First-principles data

## Cr$_4$Al$_{11}$ [P$\bar{1}$]
DFT (r2SCAN) results
volume of the unit cell (15 atoms): 222.2 Å³

## Mg2AuAgZn2 [P-6m2]
SevenNet-l3i5 (machine-learned potential) results
unit cell volume (6 atoms): 107.6 Å³

## CoPt$_3$Ge$_2$Si$_2$ [Pm]
vdW-DF-cx results
unit cell volume: 119.9 Å³
number of atoms in the cell: 8

## Tl$_2$BiInO$_4$ [C2/c]
DFT (r2SCAN) results
unit cell volume: 625.9 Å³
number of atoms in the cell: 32

## CoV [Pm$\bar{3}$m]
MS-B86bl results
unit-cell volume (Z = 1): 24.13 Å³

## SrRh2Sb2 [P3221]
HSE12s results
unit cell volume: 360.8 Å³
number of formula units Z: 3
volume per atom: 24.06 Å³

## barium disulfide [Cmce]
r2SCAN+D3(BJ) results
unit cell volume (Z = 16): 1443 Å³

## ScInN$_2$ [P4/mmm]
rev-vdW-DF2 results
volume of the conventional unit cell: 49.12 Å³
number of formula units Z: 1

## Cd$_3$SnMgSe$_5$ [R3m]
DFT (r2SCAN) results
volume of the conventional unit cell (hexagonal axes, 30 atoms): 701.2 Å³

## In2GaSbP2 [C2/m]
hybrid DFT (HSE06) results
cell volume: 258.6 Å³
number of formula units Z: 2

## Ga$_2$Si$_4$O$_{11}$ [P$\bar{1}$]
r2SCAN+rVV10 results
conventional cell volume (Z = 1): 227.1 Å³

## AuPd [P-6m2]
EAM (force field) results
unit cell volume (Z = 1): 31.80 Å³
volume per atom: 15.90 Å³

## MgCu$_2$O$_3$ [Cmmm]
DFT-PBEsol results
unit cell volume (12 atoms): 123.2 Å³

## LiCu$_2$Si [Fm$\bar{3}$m]
PET-OMat-S (machine-learned potential) results
volume of the unit cell: 190.1 Å³
number of atoms in the cell: 16
volume per atom: 11.88 Å³

## LaV2Al20 [Fd-3m]
hybrid DFT (HSE06) results
unit cell volume (184 atoms): 3058 Å³
volume per atom: 16.62 Å³

## MgFeF$_4$ [Cmmm]
DFT-PBEsol results
volume of the conventional unit cell: 137.5 Å³
number of atoms in the cell: 12